KDyS2(10-11) (R-3m) on a Sb2Te3(0001) (R-3m) substrate; r2SCAN+rVV10 with HSE06 band edges (remark: 4f levels left out); valence offset (film less substrate) -0.842 eV; conduction offset (film less substrate) 2.11 eV
La9CSb5O4 [P4/n, No. 85]; r2SCAN+rVV10; states at the Fermi level 0.11 per eV per atom
Pb4TiO6 [Cc, No. 9], holes; HSE06 with spin–orbit coupling; highest power factor over relaxation time (300 K) 12 ×10¹⁰ W/(m K² s)
Ca2Ni3IrGe4 [P-4m2, No. 115]; r2SCAN meta-GGA; states at the Fermi level 0.38 per eV per atom
Ba2TmCu3O7 [Pmmm]; r2SCAN meta-GGA; net moment without 4f moments 0.00 μB per formula unit
ZnIn2SnAs4 [I-42m, No. 121]; r2SCAN with spin–orbit coupling (remark: The undoped crystal's own electrons and holes change the coefficient by 10 μV/K or more up to 10¹⁸ per cm³ at 300 K, up to 10¹⁹ at 600 K and up to 10¹⁹ at 900 K, and the second set's often at heavier doping and lower temperature too. Those values, of which some even have their sign reversed, hang on the gap, and on giving electrons and holes the same relaxation time. r2SCAN usually makes a gap too narrow. HSE06 gives these bands a gap of 0.49 eV); undoped Seebeck coefficient (a, 300 K) -194 μV/K; undoped Seebeck coefficient (a, 600 K) -114 μV/K; undoped Seebeck coefficient (a, 900 K) -87 μV/K; undoped Seebeck coefficient (c, 300 K) -190 μV/K; undoped Seebeck coefficient (c, 600 K) -110 μV/K; undoped Seebeck coefficient (c, 900 K) -83 μV/K
sulphur (S) [P3221, No. 154]; r2SCAN+rVV10; mean Bader basin volume (S) 23.8 Å³
MgCd3S2Se2 [Fmm2, No. 42]; PET-OMAD-S (machine-learned potential); formation energy -0.77 eV per atom
IrSbAs [P21/c, No. 14], missing As atom, in the growth environment that most promotes this defect; r2SCAN with HSE06 band edges (remark: further charges may be stable); formation energy with Fermi level in mid gap 2.30 eV
Mg5AgIn [P4/mmm]; r2SCAN meta-GGA (remark: metallic, and in good metals electrons carry most of the heat); bulk over shear modulus 1.90; longitudinal sound speed 4.61 km/s; transverse sound speed 2.57 km/s; mean sound speed 2.86 km/s; Debye temperature 302 K; minimum lattice thermal conductivity 0.68 W/(m K)
HfSe3(001) (P21/m) on a SiC(110) (F-43m) substrate; r2SCAN+rVV10; work of separation 0.378 J/m²; shortest distance across 2.54 Å; interface dipole -0.777 eV
BaAu [P63/mmc, No. 194]; AM05; density of states within about 0.2 eV of the Fermi level 0.609 states/eV per atom; mean Fermi velocity 4.295 10⁵ m/s
Mg27Te16Se7S4 [R3m, No. 160]; r2SCAN+rVV10; formation energy -1.21 eV per atom
BaMnF6 [R-3, No. 148]; r2SCAN+U; electron effective mass 4.90 electron masses
Ag2GaAlSe4 [I-4, No. 82], electron carriers; r2SCAN with spin–orbit coupling; Seebeck coefficient at 300 K (doping 1e+18 per cm³) -245 μV/K; Seebeck coefficient at 300 K (doping 1e+19 per cm³) -89 μV/K; Seebeck coefficient at 300 K (doping 1e+20 per cm³) -24 μV/K
Sr2Ru3O8 [C2/m, No. 12]; r2SCAN meta-GGA; electron density of states mass 7.1 m_e; effective density of conduction states at 300 K 4.7e+20 per cm³; distance to the next conduction band of its spin 0.09 eV; hole mass 8.0 m_e; hole density of states mass 9.4 m_e; effective density of valence states at 300 K 7.3e+20 per cm³